Compound & Symmetry & Method & Remark & Result \\
\hline
Pt$_{2}$InGa$_{3}$ & Pn-3m, cubic & PBEsol & - & conventional cell volume 221.7 Å³; number of formula units Z 2 \\
TaW$_{2}$ & Fd-3m, cubic & r2SCAN & - & conventional cell volume 414.4 Å³; number of atoms in the cell 24; volume per atom 17.27 Å³ \\
HgZnSSe & R3m, rhombohedral & PBEsol & - & conventional cell volume (hexagonal axes, 12 atoms) 286.5 Å³; volume per atom 23.88 Å³ \\
ordered Sn$_{0.4}$Si$_{0.6}$ & Imm2, orthorhombic & r2SCAN & - & conventional cell volume 511.5 Å³; number of atoms in the cell 20 \\
InAl3As3P & P3m1 & LAK & - & conventional cell volume (8 atoms) 194.3 Å³; volume per atom 24.28 Å³ \\
CaNS3 & R-3 & r2SCAN+D3(BJ) & - & conventional cell volume (hexagonal axes, 30 atoms) 579.9 Å³ \\
Cs$_{3}$Ag$_{3}$P$_{2}$ & R-3m, rhombohedral & BLYP & doubtful: it relaxed to a cell whose proportions differ from the given one's by over 8% & conventional cell volume (hexagonal axes, 24 atoms) 884.1 Å³ \\
PtBaO3 & P63/mmc & vdW-DF3-opt2 & - & conventional cell volume 152.7 Å³; number of formula units Z 2 \\